## La3Ga2Sn3 [Cmcm]
r2SCAN results
interband part of Im ε(ω) at a photon energy of 0.5 eV: 36
interband part of Im ε(ω) at a photon energy of 0.75 eV: 34
interband part of Im ε(ω) at a photon energy of 1 eV: 27
interband part of Im ε(ω) at a photon energy of 1.25 eV: 30
interband part of Im ε(ω) at a photon energy of 1.5 eV: 26
interband part of Im ε(ω) at a photon energy of 2 eV: 23